First-principles data

Crystal  Space group  Theory  Remark  B/G  Longitudinal wave velocity [km s⁻¹]  vt [km s⁻¹]  Average speed of sound [km s⁻¹]  Debye temperature [K]  Glass limit of κ_lat [W/mK]
ScPt3Ga3  R-3  DFT (r2SCAN)  metallic, and in good metals electrons carry most of the heat  2.45  4.40  2.26  2.54  296  0.77
Ga2ZnCu9  P4/mmm  DFT (r2SCAN)  metallic, and in good metals electrons carry most of the heat  3.20  4.87  2.29  2.57  334  1.0
C9H8ClCoN3O3  Cc  r²SCAN+rVV10  -  2.46  4.63  2.38  2.66  358  1.1
AlIr2Ta2Sb  I-42d  DFT (r2SCAN)  -  2.28  4.92  2.59  2.89  323  0.79